Calculated properties

| Crystal | Symmetry | Case | Method | Remark | Result |
|---|---|---|---|---|---|
| SrZr3N4 | P63/mmc | - | r²SCAN | - | field gradient Vzz (Sr) -14.8 ×10²¹ V/m²; field gradient's asymmetry (Sr) 0.00; quadrupole coupling size (Sr) 109 MHz; highest NQR line (Sr) 18.1 MHz |
| CaZrPt2Ga2 | P-3m1 | - | r²SCAN | - | states at Fermi level with spin-orbit coupling 0.52 per eV per atom |
| NiPd2Al3 | P4/mmm | - | r²SCAN | - | interband ε2 (3 eV) 11; interband ε2 (5 eV) 6.9 |
| amorphous Ti0.78Hf0.16Zr0.06Ox | - | - | r2SCAN with HSE06's shift | a learned potential made the glass | calculated Tauc gap 4.032 eV; refractive index at 633 nm 2.374 |
| Hf2InN | P63/mmc | - | r²SCAN | - | shear modulus 96.3 GPa; Young's modulus 240 GPa; Poisson ratio 0.24; density 12 g/cm³; hydrostatic bulk modulus 156 GPa; universal anisotropy index 0.12 |
| silicon | - | Sb_Si-C_Si pair | HSE06 | shallow levels aren't counted | highest stable charge 1 e; lowest stable charge -1 e |
| ordered SnS0.5SeTe0.5 | P3m1 | - | LDA | - | volume 24.8 Å³/atom |
| D019 Mn3Ge | - | isolated Te solute atom | r²SCAN | it replaces Ge | heat of solution at saturation 1.89 eV; change of volume 14.5 Å³ per solute atom |
| Mg3Ru2 | P4132 | (110) surface, ending in Mg over 2 Mg and 2 Ru | r²SCAN | - | work function 3.87 eV |
| YRhWO6 | P21 | - | r²SCAN | - | calculated least direct gap 1.53 eV |
| BaSc2Si3O10 | P21/m | - | r²SCAN | - | electron density of states mass 17 m_e; effective density of conduction states at 300 K 1.8e+21 per cm³; distance to the next conduction band 0.00 eV; hole mass 6.3 m_e; hole density of states mass 6.7 m_e; effective density of valence states at 300 K 4.4e+20 per cm³ |
| NbNi4 | Imma | - | r²SCAN | - | resistivity times mean free path along worst axis 50.5 ×10⁻¹⁶ Ω m² |
| RbTl2CuBr5 | I4cm | - | r2SCAN+U+rVV10 | - | nearest neighbours (Cu–Br) 2.37 Å; nearest neighbours (Tl–Br) 3.16 Å; nearest neighbours (Rb–Br) 3.60 Å |
| BaPd6In6 | Immm | - | r²SCAN | - | states at the Fermi level 0.47 per eV per atom |
| Y6C2I7 | C2/m | - | HSE06 | - | calculated band gap 0.00 eV |
| wurtz-stannite Li2CdSiS4 | - | - | r²SCAN | - | elastic constant (C11) 84.7 GPa; elastic constant (C12) 33.0 GPa; elastic constant (C13) 28.3 GPa; elastic constant (C22) 61.4 GPa; elastic constant (C23) 26.0 GPa; elastic constant (C33) 81.3 GPa |